According to vdW-DF3-opt1, H5NF2 (Imm2) has a unit cell volume of 134.5 Å³ and a number of atoms in the cell of 16.
According to HSE06, intermetallic FrKNaBi (P-3m1) has a unit cell volume (Z = 2) of 368.0 Å³.
According to r²SCAN, BaTiF6 (barium fluorotitanate) (R-3m) has a unit cell volume (hexagonal axes) of 342.2 Å³ and a number of formula units Z of 3.
According to r²SCAN, intermetallic MgZrPt2Zn2 (P-3m1) has a unit cell volume (6 atoms) of 99.60 Å³.